DFT results

ZrPtSn (F-43m) / r²SCAN+rVV10 / cell volume V 257.3 Å³ / number of formula units Z 4
Ag2Mg4Ga2Se3S5 (P1) / PET-MAD-S 1.6 (machine-learned potential) / cell volume V 375.2 Å³ / number of formula units Z 1